Calculated properties

Within r²SCAN with HSE06 band edges, the crystalline NbWC2/a-ZrO2 interface, with 2 O/nm² at the interface (remark: a learned potential made the glass; doubtful) is found to have a hole barrier of 3.028 eV.
Within r²SCAN with HSE06 band edges, the a-Si3N4/GaAs(001) insulator-semiconductor interface (remark: not checked against measurements) is found to have a hole barrier of 0.71 eV and a photoemission threshold of 3.06 eV.